rhombohedral Ge4Se3Te in No. 160 by r2SCAN+rVV10 => mean Bader basin volume (Ge) 19.8 Å³, mean Bader basin volume (Te) 31.6 Å³, mean Bader basin volume (Se) 28.2 Å³
rhodium (001) coating on scandium disilicate (111) (thortveitite type) by r2SCAN+rVV10 => spacing 1.69 Å
orthorhombic MgPdSn in No. 62 by r2SCAN meta-GGA => electrons per atom (filled shells, Pd 4d) 9.4, band centre from the Fermi level (filled shells, Pd 4d) -3.61 eV, electrons per atom (filled shells, Sn 5s) 1.6, band centre from the Fermi level (filled shells, Sn 5s) -7.79 eV, electrons per atom (filled shells, Sn 5p) 3.3, band centre from the Fermi level (filled shells, Sn 5p) -3.13 eV
tetragonal La2O5S2Zr2 in No. 139 by r2SCAN meta-GGA => highest phonon frequency 945 cm-1, highest longitudinal phonon frequency at gamma 945 cm-1, mean phonon frequency 284 cm-1, Debye temperature of the mean phonon frequency 546 K, widest phonon gap 68 cm-1, zero point energy 52.9 meV/atom
tetragonal Ca7Ni4Sn13 in No. 83, nickel 2p core state, reference: NiAl, in space group 221 by r2SCAN meta-GGA => binding energy from the Fermi level 852.49 eV, binding energy shift -0.31 eV, initial state part of the shift -0.28 eV, screening part of the shift -0.04 eV
Tl2OsBr6 in I4/mmm by r2SCAN+rVV10 => energy above hull 0.0 meV/atom, cohesive energy 3.06 eV/atom, density 6.79 g/cm³, formation energy with spin-orbit coupling -0.552 eV/atom
SrNdAlO4 in I4mm by HSE06 hybrid DFT (remark: 4f levels left out) => calculated band gap 4.72 eV
monoclinic N4W2Zr in No. 9 by fully quasi-harmonic phonons in HSE06 (with r2SCAN's k-mesh correction) => mean linear thermal expansion at 300 K in the full quasi-harmonic approximation by HSE06 3.4 10⁻⁶/K
hexagonal AuN3Ti4 in No. 194 by r2SCAN meta-GGA => elastic constant (C11) 411 GPa, elastic constant (C12) 128 GPa, elastic constant (C13) 149 GPa, elastic constant (C33) 392 GPa, elastic constant (C44) 91.1 GPa
SrCa8Sb6 in R-3, (0001) surface, ending in 3 Ca over 3 Sb, from the bulk band edges by r2SCAN+rVV10 => surface ionization energy 3.07 eV
Ru2Si/gallium phosphide (110) metal-semiconductor junction by r2SCAN with HSE06 band edges (remark: this method failed a lab check: a barrier's change between two contacts on one III–V crystal; this method failed a lab check: a barrier's change between two nitrides or other such compounds on Si or Ge) => electron barrier 1.36 eV, hole barrier 0.88 eV
gallium selenide (0001) (P-6m2) deposited on rhombohedral aluminum carbide (0001) by r2SCAN+rVV10 => work of separation 0.307 J/m², shortest distance across 3.19 Å, interface dipole -0.00522 eV
triclinic NbO10V3 in No. 1 by HSE06 hybrid DFT => shear modulus (Hill average) 8.60 GPa, Young's modulus (Hill average) 21.70 GPa, highest zone-centre vibration of the computed cell 1128 cm⁻¹, energy of mixing from V2O5 and Nb2O5 in the Cc structure 18.31 meV/atom, Poisson's ratio (Hill average) 0.262, longitudinal speed of sound in a polycrystal 3.236 km/s
cubic MnRuVZn in No. 216 by r2SCAN meta-GGA => interband ε2 (3 eV) 28, interband ε2 (5 eV) 7.7
Mg6InBi in P4/mmm by r2SCAN meta-GGA => calculated band gap 0.00 eV
orthorhombic AsSc4Te3 in No. 65 by r2SCAN meta-GGA => volume 24.3 Å³/atom